According to r2SCAN, ZnAs₄ (space group P2₁/c, no. 14) has an energy above hull of 76 meV/atom, a cohesive energy of 2.65 eV/atom, a states at Fermi level of 0.03 per eV per atom, an unenhanced Sommerfeld coefficient of 0.35 mJ/(mol K²) and a density of 5.51 g/cm³. At the r2SCAN level, Hf2ZrNi4As4 (space group Pm) shows an energy above hull of 20 meV/atom, a cohesive energy of 5.22 eV/atom, a states at Fermi level of 0.16 per eV per atom, an unenhanced Sommerfeld coefficient of 4.2 mJ/(mol K²), a density of 9.34 g/cm³ and a formation energy with spin-orbit coupling of -0.807 eV/atom. According to r²SCAN+rVV10, Nb₂TiSe₆ (space group C2/m, no. 12) has an energy above hull of 35 meV/atom, a cohesive energy of 4.92 eV/atom, a states at Fermi level of 0.56 per eV per atom, an unenhanced Sommerfeld coefficient of 11.97 mJ/(mol K²) and a density of 5.93 g/cm³. According to r2SCAN, PdRhZr₆ (space group R3̄, no. 148) has an energy above hull of 95 meV/atom, a cohesive energy of 5.77 eV/atom, a states at Fermi level of 0.99 per eV per atom, an unenhanced Sommerfeld coefficient of 18.72 mJ/(mol K²) and a density of 7.73 g/cm³. According to r2SCAN, Zn₄PtIrSi₂ (space group P6̄m2, no. 187) has an energy above hull of 34 meV/atom, a cohesive energy of 3.92 eV/atom, a states at Fermi level of 0.14 per eV per atom, an unenhanced Sommerfeld coefficient of 2.64 mJ/(mol K²), a density of 9.87 g/cm³ and a formation energy with spin-orbit coupling of -0.412 eV/atom. At the r2SCAN level, SrMg16Al12 (space group R3m) shows an energy above hull of 24 meV/atom, a cohesive energy of 2.53 eV/atom, a states at Fermi level of 0.31 per eV per atom, an unenhanced Sommerfeld coefficient of 21.2 mJ/(mol K²) and a density of 2.25 g/cm³. According to r2SCAN, AlNb₄Ta (space group C2/m, no. 12) has an energy above hull of 98 meV/atom, a cohesive energy of 6.29 eV/atom, a states at Fermi level of 0.74 per eV per atom, an unenhanced Sommerfeld coefficient of 10.38 mJ/(mol K²), a density of 9.02 g/cm³ and a formation energy with spin-orbit coupling of -0.079 eV/atom. At the r2SCAN level, InV₃C₂ (space group P6₃/mmc, no. 194) shows an energy above hull of 17 meV/atom, a cohesive energy of 5.78 eV/atom, a states at Fermi level of 0.59 per eV per atom, an unenhanced Sommerfeld coefficient of 8.34 mJ/(mol K²) and a density of 6.86 g/cm³. According to r2SCAN, AlAu₃Ti₂ (space group P2/m, no. 10) has an energy above hull of 76 meV/atom, a cohesive energy of 4.32 eV/atom, a states at Fermi level of 0.46 per eV per atom, an unenhanced Sommerfeld coefficient of 6.48 mJ/(mol K²), a density of 11.84 g/cm³ and a formation energy with spin-orbit coupling of -0.478 eV/atom. At the r2SCAN level, CoGe₂ (space group I4/mcm, no. 140) shows an energy above hull of 130 meV/atom, a cohesive energy of 4.10 eV/atom, a states at Fermi level of 0.36 per eV per atom, an unenhanced Sommerfeld coefficient of 2.55 mJ/(mol K²) and a density of 8.25 g/cm³. Experimentally, CoGe2 (face-centered orthorhombic) has a density of 7.5 g/cm³. At the r²SCAN+rVV10 level, GeAsTe3 (space group P21/m) shows an energy above hull of 52 meV/atom, a cohesive energy of 2.91 eV/atom, a states at Fermi level of 0.35 per eV per atom, an unenhanced Sommerfeld coefficient of 4.10 mJ/(mol K²), a density of 6.15 g/cm³ and a formation energy with spin-orbit coupling of 0.023 eV/atom. According to r2SCAN, Ga₃Pd₂Sc (space group P6/mmm, no. 191) has an energy above hull of 76 meV/atom, a cohesive energy of 4.13 eV/atom, a states at Fermi level of 0.33 per eV per atom, an unenhanced Sommerfeld coefficient of 4.62 mJ/(mol K²) and a density of 7.85 g/cm³. At the r²SCAN+rVV10 level, AlAg₂Te₃ (space group Cc, no. 9) shows an energy above hull of 61 meV/atom, a cohesive energy of 3.16 eV/atom, a states at Fermi level of 0.54 per eV per atom, an unenhanced Sommerfeld coefficient of 7.62 mJ/(mol K²), a density of 5.71 g/cm³ and a formation energy with spin-orbit coupling of -0.223 eV/atom. According to r2SCAN, Cr₅SiB₂ (space group I4/mcm, no. 140) has an energy above hull of 27 meV/atom, a cohesive energy of 4.58 eV/atom, a states at Fermi level of 0.34 per eV per atom, an unenhanced Sommerfeld coefficient of 6.48 mJ/(mol K²) and a density of 6.15 g/cm³. According to r2SCAN, Ga₄Zn₃CuBa₂ (space group P4̄m2, no. 115) has an energy above hull of 69 meV/atom, a cohesive energy of 2.71 eV/atom, a states at Fermi level of 0.49 per eV per atom, an unenhanced Sommerfeld coefficient of 11.6 mJ/(mol K²) and a density of 6.25 g/cm³. At the r2SCAN level, LaNbB4 (space group P6/mmm) shows an energy above hull of 40 meV/atom, a cohesive energy of 6.49 eV/atom, a states at Fermi level of 0.16 per eV per atom, an unenhanced Sommerfeld coefficient of 2.22 mJ/(mol K²) and a density of 6.78 g/cm³. At the r2SCAN level, Cu₆La₅ (space group Cmmm, no. 65) shows an energy above hull of 16 meV/atom, a cohesive energy of 4.07 eV/atom, a states at Fermi level of 0.74 per eV per atom, an unenhanced Sommerfeld coefficient of 19.1 mJ/(mol K²) and a density of 6.79 g/cm³. At the r2SCAN level, CoTeSe (space group P213) shows an energy above hull of 22 meV/atom, a cohesive energy of 3.40 eV/atom, a states at Fermi level of 0.31 per eV per atom, an unenhanced Sommerfeld coefficient of 2.19 mJ/(mol K²), a density of 7.62 g/cm³ and a formation energy with spin-orbit coupling of -0.225 eV/atom. At the r2SCAN level, PuSe₂ (space group P4/nmm, no. 129) shows an energy above hull of 13 meV/atom, a cohesive energy of 4.41 eV/atom, a states at Fermi level of 0.62 per eV per atom, an unenhanced Sommerfeld coefficient of 4.38 mJ/(mol K²), a density of 9.30 g/cm³ and a formation energy with spin-orbit coupling of -1.616 eV/atom. According to r2SCAN, Y2Ir3Si (space group P63/mmc) has an energy above hull of 31 meV/atom, a cohesive energy of 6.71 eV/atom, a states at Fermi level of 0.56 per eV per atom, an unenhanced Sommerfeld coefficient of 7.86 mJ/(mol K²), a density of 12.5 g/cm³ and a formation energy with spin-orbit coupling of -0.989 eV/atom. At the r2SCAN level, Zr5Ni (space group Cm) shows an energy above hull of 64 meV/atom, a cohesive energy of 5.61 eV/atom, a states at Fermi level of 1.20 per eV per atom, an unenhanced Sommerfeld coefficient of 16.92 mJ/(mol K²) and a density of 6.75 g/cm³. At the r2SCAN level, InSc₄C₂S (space group P6̄m2, no. 187) shows an energy above hull of 12 meV/atom, a cohesive energy of 5.69 eV/atom, a states at Fermi level of 0.18 per eV per atom, an unenhanced Sommerfeld coefficient of 3.44 mJ/(mol K²) and a density of 4.27 g/cm³. At the r2SCAN level, Cu6AuGa (space group P-6m2) shows an energy above hull of 9 meV/atom, a cohesive energy of 3.77 eV/atom, a states at Fermi level of 0.25 per eV per atom, an unenhanced Sommerfeld coefficient of 4.72 mJ/(mol K²), a density of 10.64 g/cm³ and a formation energy with spin-orbit coupling of -0.071 eV/atom. According to r2SCAN, Au₂IrLa₆ (space group P2₁/c, no. 14) has an energy above hull of 41 meV/atom, a cohesive energy of 4.80 eV/atom, a states at Fermi level of 1.01 per eV per atom, an unenhanced Sommerfeld coefficient of 21.33 mJ/(mol K²), a density of 8.01 g/cm³ and a formation energy with spin-orbit coupling of -0.629 eV/atom.